Q: What does DFT-HSE06 give for a substitutional lanthanum impurity at the calcium site (La_Ca) in monoclinic CaY2HfAs4 [P2/m] (1 in 4)?
A: The DOS near E_F (about ±0.4 eV) is 0.111 states/eV per atom.

Q: What does DFT-r2SCAN give for Ca4Ni2RuC5 [C2]?
A: The shear modulus is 30 GPa and the tensile modulus is 81 GPa.

Q: What does DFT (LDA) give for trigonal CsRb2Br3 [P-3m1]?
A: The electron effective mass m* is 0.34 m_0.

Task: estimate the DFT-r2SCAN result for Ba8Sn2Ge [C2/m].
Answer: average QTAIM charge of Ba 0.86 e, average QTAIM charge of Sn -2.27 e and average QTAIM charge of Ge -2.35 e

Task: estimate the DFT-r2SCAN result for TiPt5 [Cmmm].
Answer: shear modulus 94.3 GPa, tensile modulus 252 GPa, Poisson's ratio 0.34, ρ 18.7 g cm⁻³, bulk modulus 257 GPa and universal elastic anisotropy index 0.35

Q: What does DFT-r2SCAN give for a (01-12)-oriented surface of skutterudite Co2Ge3S3 (terminated by half a layer of S, with Ge2S2 beneath, from the bulk band edges)?
A: The VBM depth below vacuum is 4.87 eV.

Task: estimate the r²SCAN+rVV10 result for triclinic Ba2YAlSe5 [P-1].
Answer: 24 component of the elastic stiffness tensor in Voigt notation 0.3 GPa, 25 component of the elastic stiffness tensor in Voigt notation -0.9 GPa, 26 component of the elastic stiffness tensor in Voigt notation 4.3 GPa, 34 component of the elastic stiffness tensor in Voigt notation 0.2 GPa, 35 component of the elastic stiffness tensor in Voigt notation -2.9 GPa and 36 component of the elastic stiffness tensor in Voigt notation 2.7 GPa

Q: What does r²SCAN with hybrid band edges give for Ga2Zn2O5/1L-MoS2 (remark: a learned potential made the glass; this method failed its lab check)?
A: The band offset CBM(Ga2Zn2O5) − CBM(MoS2) is 0.514 eV and the band offset VBM(MoS2) − VBM(Ga2Zn2O5) is 1.256 eV.

Q: What does DFT-r2SCAN give for wurtzite magnesium sulphide [P63mc]?
A: The max. longitudinal piezo coefficient e is 0.62 C/m², the highest longitudinal piezoelectric charge constant d is 12.6 pC/N, the maximum shear piezoelectric charge constant is 16.2 pC/N, the absolute value of the hydrostatic piezoelectric modulus d_h is 1.3 pC/N, the piezoelectric voltage constant g_33 maximized over crystal orientation is 180 mV m/N and the square of the maximum thickness-mode electromechanical coupling factor is 6.9 %.

Q: What does r²SCAN+U give for MgNi4CoO8 [P-1]?
A: The theoretical bandgap is 1.07 eV.

Q: What does r²SCAN+rVV10 give for monoclinic ScTeI7 [P21/c]?
A: The ΔE_f is -0.70 eV/atom.

Q: What does DFT-r2SCAN give for rhombohedral Hf6ON [R-3]?
A: The ρ is 13.25 g cm⁻³, the energy relative to the most stable decomposition products is 4 meV per atom, the energy of cohesion is 6.98 eV/atom and the density of states at the Fermi energy is 0.36 per eV per atom.

Q: What does DFT-r2SCAN give for Zr3Se4 [Cmmm]?
A: The electronic density of states at the Fermi level N(E_F) is 0.56 per eV per atom.

Q: What does r²SCAN+rVV10 give for monoclinic Rb3Bi2NpS6 [C2/m]?
A: The theoretical bandgap is 1.10 eV.

Q: What does DFT-r2SCAN give for cubic FeRuPtGa [F-43m]?
A: The 4s orbital population per Ga atom (occupied states) is 1.2, the occupied Ga 4s band center relative to the Fermi level is -8.19 eV, the 4p orbital population per Ga atom (occupied states) is 2.4 and the occupied Ga 4p band center relative to the Fermi level is -4.81 eV.

Task: estimate the r²SCAN+rVV10 shifted to the HSE06 gap result for Rb4CdBr6 [R-3c].
Answer: refractive index extrapolated to infinite wavelength 1.72, high-frequency dielectric constant 2.96, 589 nm refractive index 1.75, long-wavelength birefringence 0.004, optical anisotropy Δn (589 nm) 0.003 and Abbe number 31

Q: What does r²SCAN+U+rVV10 give for monoclinic MnIrCl6 [C2]?
A: The absolute value of the spin moment μ_S at the Mn site (SOC included) is 4.35 μ_B and the total spin magnetization with SOC is 4.16 μB per formula unit.

Task: estimate the PBEsol+SOC result for Ruddlesden-Popper Ba2ZrO4 (+4.5% shear strain between [001] and [100]) (remark: doubtful).
Answer: electron effective mass m* 0.53 m_0

Task: estimate the r²SCAN with spin–orbit coupling result for trigonal SrCd2Sb2 [P-3m1] (remark: The undoped crystal's own electrons and holes change the coefficient by 10 μV/K or more up to 10¹⁸ per cm³ at 300 K, up to 10¹⁹ at 600 K and up to 10¹⁹ at 900 K, and the second set's often at heavier doping and lower temperature too. Those values, of which some even have their sign reversed, hang on the gap, and on giving electrons and holes the same relaxation time. r2SCAN usually makes a gap too narrow. HSE06 gives these bands a gap of 0.40 eV).
Answer: intrinsic Seebeck coefficient at 300 K -154 μV K⁻¹, intrinsic Seebeck coefficient at 600 K -125 μV K⁻¹ and intrinsic Seebeck coefficient at 900 K -94 μV K⁻¹

Q: What does DFT-r2SCAN give for tetragonal LiPu4Tl5 [P4/mmm]?
A: The 6p orbital population per Tl atom (occupied states) is 1.8 and the occupied Tl 6p band center relative to the Fermi level is -1.91 eV.

Task: estimate the r²SCAN+rVV10 result for SrAlGeH [P3m1].
Answer: ΔE_f -0.63 eV/atom

Q: What does DFT-r2SCAN give for rhombohedral Mg2Zr2Ir3 [R-3m]?
A: The unscreened Drude plasma energy is 4.02 eV, the lowest of the three principal unscreened plasma energies is 3.40 eV, the ħω of the lowest plasmon is 14.18 eV, the negative of the ratio of the real to the imaginary part of the permittivity at 633 nm is 0.11, the solar-weighted absorptance of an optically thick sample is 44 % and the light transmittance τ_v of a 10 nm layer is 32 %.

Task: estimate the DFT-r2SCAN result for monoclinic MnGe13Si17P [Pm].
Answer: average Bader volume of Mn 15.2 Å3, average Bader volume of Ge 22.8 Å3, average Bader volume of Si 20.0 Å3 and average Bader volume of P 25.7 Å3

Task: estimate the DFT-r2SCAN result for orthorhombic Mg5Rh6Bi [Cmmm].
Answer: electronic density of states N(E_F) with SO coupling 0.34 per eV per atom

Task: estimate the DFT-PBEsol result for trigonal ScHfN [P3m1] (remark: doubtful).
Answer: e-ph resistivity at 300 K (I ∥ ab) 35.26 μΩ cm, phonon contribution to the c-axis resistivity at 300 K 53.73 μΩ cm, EPC constant λ 0.356 and electronic mean free path at T = 300 K 4.438 nm

Q: What does DFT-HSE06 give for a (001)-oriented surface of tetragonal CdBeS2 [I-42d] (terminated by Be (out of CdBe), with 2 S beneath, from the bulk band edges)?
A: The VBM depth below vacuum is 6.67 eV.

Task: estimate the r²SCAN+U and HSE06 result for orthorhombic Mg14ZnNiO16 [Pmmm].
Answer: max. polar LO freq. 709 cm⁻¹

Experimentally, BP (F-43m) has a band gap of 2.1 eV (zincblende, 300 K).
Q: What does GW (G0W0 from HSE06) give for zinc-blende BP [F-43m]?
A: The theoretical bandgap is 2.26 eV.

Task: estimate the DFT-r2SCAN result for cubic Zr26Pd27Sn27 [F-43m].
Answer: net magnetization 0.00 μB per atom

Task: estimate the DFT-r2SCAN result for SiP4O12 [Pbcn].
Answer: theoretical direct gap E_g^dir 6.45 eV

Task: estimate the r²SCAN+U result for tetragonal Ba10Ca4MnMo5O30 [I4/m].
Answer: ΔE_f -2.87 eV/atom

Q: What does r²SCAN shifted to the HSE06 gap give for cubic CuFeCr4Se4S4 [F-43m]?
A: The direct optical absorption coefficient α at λ = 589 nm is 71 per μm and the ideal solar cell efficiency for a 0.5 μm thick absorber with direct absorption only is 15.6 %.